First-principles data

chalcopyrite BeGeAs2, 300 K by DFT-r2SCAN → 3rd-order/2nd-order force ratio in percent for thermal displacements with classical statistics 15, 100 × τ_4ph⁻¹/τ_total⁻¹ for heat-carrying modes 6, off-diagonal contribution to lattice thermal conductivity in percent 0.00
CdSbP (C2, No. 5), holes by r²SCAN + spin-orbit coupling (remark: The undoped crystal's own electrons and holes change the coefficient by 10 μV/K or more up to 10¹⁸ per cm³ at 600 K and up to 10¹⁹ at 900 K, and the second set's often at heavier doping and lower temperature too. Those values hang on the gap, and on giving electrons and holes the same relaxation time. r2SCAN usually makes a gap too narrow. HSE06 gives these bands a gap of 0.69 eV) → maximum S²σ/τ at 300 K 16 ×10¹⁰ W/(m K² s), maximum S²σ/τ at 600 K 43 ×10¹⁰ W/(m K² s), maximum S²σ/τ at 900 K 67 ×10¹⁰ W/(m K² s)
NaCa2IO6 (P21/c), Na on Ca's site by DFT-HSE06 (remark: further charges may be stable) → charge-state transition level (-1/0) referenced to the VBM 0.82 eV, charge-state transition level (-1/0) under the CBM 4.07 eV
Pd2ZnBi (P4/mmm) by DFT-r2SCAN → real part of the relative permittivity at 633 nm -11, imaginary permittivity ε″ at 633 nm 22
La2Ga5Al3 (Ibam, No. 72) by DFT-r2SCAN → average net Bader charge per La atom 1.45 e, average net Bader charge per Ga atom -1.20 e, average net Bader charge per Al atom 1.04 e
Ba2Ni (P63mc) by r²SCAN+rVV10 → ρλ product along the least favorable axis 42.8 ×10⁻¹⁶ Ω m²
Mn3Fe2V(PO4)6 (P1, No. 1) by r²SCAN+U shifted to the HSE06 gap → calculated absorption edge offset above Eg 1.14 eV, direct-transition absorption onset at α = 10 × 10⁴ cm⁻¹ 2.61 eV, α at 589 nm (direct transitions only) 0.00 per μm, ideal solar cell efficiency for a 0.5 μm thick absorber with direct absorption only 6.6 %
Hf2TiBi2 (Cmc21, No. 36) by DFT-r2SCAN → ρλ product along the least favorable axis 62.0 ×10⁻¹⁶ Ω m², charge-current spin polarization Pj 0.0 %
La2YSb2 (P4/mbm, No. 127), Sn replacing Sb, 1-in-16 replacement by DFT-PBEsol → DOS within ~0.4 eV of EF 0.896 states/eV per atom
CoSnBr6 (C2/c) by r²SCAN+U+rVV10 → valence band DOS mass 9.0 mₑ, effective DOS Nv (T = 300 K) 6.8e+20 cm⁻³, splitting between the top valence band and the next same-spin band 0.00 eV
AgAlSnS4 (Imma, No. 74) by DFT-r2SCAN → number of electrons in occupied 3p states per S atom 4.7, sulfur 3p band centre (filled states only, valence band top at zero) -2.83 eV
La4GeBiS2 (P2/m, No. 10) by r²SCAN+rVV10 → orbital-resolved DOS at EF for La 5d (eV⁻¹ per La atom) 0.44, orbital-resolved DOS at EF for La 4f (eV⁻¹ per La atom) 0.071, orbital-resolved DOS at EF for Ge 4s (eV⁻¹ per Ge atom) 0.001, orbital-resolved DOS at EF for Ge 4p (eV⁻¹ per Ge atom) 0.15, orbital-resolved DOS at EF for Bi 6s (eV⁻¹ per Bi atom) 0.001, orbital-resolved DOS at EF for Bi 6p (eV⁻¹ per Bi atom) 0.098
AgCr(PO4)2 (P-1) by r²SCAN+U → average atomic basin volume of silver from Bader analysis 20.1 Å^3, average atomic basin volume of chromium from Bader analysis 6.8 Å^3, average atomic basin volume of phosphorus from Bader analysis 2.8 Å^3, average atomic basin volume of oxygen from Bader analysis 14.2 Å^3
USe2Br2 (C2/m, No. 12) by r²SCAN+rVV10 → bromine 4p band centre (filled states only, valence band top at zero) -2.97 eV
Pm-3m YAg(100) on I41/a BaWO4(001) by r²SCAN+rVV10 with HSE06 band edges (remark: this method failed a lab check: a barrier's change between two metals on one substrate) → electron Schottky barrier 0.752 eV, hole Schottky barrier 5.46 eV
Ti6MoRu (I4/mmm, No. 139), 99Ru Mössbauer spectroscopy by DFT-r2SCAN → Ru Mössbauer shift δ (w.r.t. Ru metal) 0.13 mm/s, nuclear quadrupole coupling constant of ruthenium 0.12 mm/s, Vzz at the Ru nucleus 1.53 ×10²¹ V/m², ηQ(Ru) 0.00
MgPtAuZn (F-43m, No. 216) by DFT-r2SCAN → number of electrons in occupied 5d states per Pt atom 9.4, occupied Pt 5d band centre relative to EF -3.18 eV, number of electrons in occupied 5d states per Au atom 9.8, occupied Au 5d band centre relative to EF -5.18 eV, number of electrons in occupied 3d states per Zn atom 10, occupied Zn 3d band centre relative to EF -7.60 eV
MgCo6GaC2 (Fm-3m, No. 225), under uniaxial strain of +3% in the [111] direction, other dimensions fixed by DFT-PBEsol (remark: doubtful) → strain energy per atom 9.837 meV/atom
zircon-type ScVO4 (I41/amd, No. 141) by DFT-PBEsol → G_VRH 47.11 GPa, Hill-averaged Young's modulus 128.8 GPa, energy per atom referenced to the I41/a structure -22.64 meV/atom, νH 0.367, aggregate compressional wave velocity VP 7.678 km/s
LuNiGa2 (Cmcm, No. 63) by DFT-r2SCAN → ρλ product along the least favorable axis 22.0 ×10⁻¹⁶ Ω m²
Sc4Ni3Ga (Im-3m) by DFT-r2SCAN → r.m.s. velocity on the Fermi surface 4.83 10⁵ m/s, plasma energy along the a direction 4.80 eV, plasma energy along the b direction 4.80 eV, plasma frequency ωp along c 4.80 eV
P4/mmm PdHg(110) grown on P4/mmm TiAl(101) by r²SCAN+rVV10 → work of separation (WoS) 2.89 J m-2, closest atomic contact across the interface 2.43 angstrom, contact potential 0.12 eV
TiF, sheet by DFT-r2SCAN → DOS within ~0.4 eV of EF 0.408 states/eV per atom
CaScGaO4 (Pnma, No. 62), wavelength: 193, thickness: 2000, diameter: 80, bias: 5, gap: HSE06, bands: semilocal by HSE06, with r²SCAN's spin-orbit correction → calculated bandgap of the photodiode absorber 5.43 eV